formula & space group & theory & result \\
\hline
Ba2Bi2O2S3 & C2/m & HSE12s & cell volume 446.9 Å³; number of atoms in the cell 18 \\
K$_2$SeBr$_6$ & I4/mmm, #139 & PET-OMat-S (machine-learned potential) & unit cell volume (Z = 2) 614.8 Å³ \\
HfZrSi4 & P-1 & PET-OMAD-S (machine-learned potential) & unit cell volume 193.2 Å³; number of atoms in the cell 12; volume per atom 16.10 Å³ \\
wurtzite HgS & P6$_3$mc, #186 & r²SCAN & unit cell volume 104.8 Å³; number of atoms in the cell 4 \\
Rb$_2$Cd$_3$O$_4$ & C2/c, #15 & r²SCAN & unit cell volume (36 atoms) 677.2 Å³; volume per atom 18.81 Å³ \\
W & - & EAM (force field) & unit cell volume 31.70 Å³; number of atoms in the cell 2 \\
PbS & Pm, #6 & GGA-PBE & cell volume 956.8 Å³; number of formula units Z 10; volume per atom 47.84 Å³ \\
V$_3$Ta$_2$NbC$_6$ & P$\bar{3}$m1, #164 & rSCAN & cell volume 120.8 Å³; number of atoms in the cell 12; volume per atom 10.06 Å³ \\
Dy3BiO4Cl4 & Amm2 & r2SCAN+rVV10 & volume of the unit cell (Z = 2) 411.1 Å³ \\
rhombohedral GeSe & R3m & PET-OMat-S (machine-learned potential) & volume of the unit cell (hexagonal axes, Z = 3) 143.5 Å³ \\
LaRu$_3$C$_2$ & P6/mmm, #191 & GGA-PBE & unit cell volume 78.15 Å³; number of atoms in the cell 6; volume per atom 13.02 Å³ \\
Co$_2$Ni$_2$PdSi$_{10}$ & Imm2, #44 & r²SCAN & volume of the conventional unit cell (30 atoms) 396.8 Å³; volume per atom 13.23 Å³ \\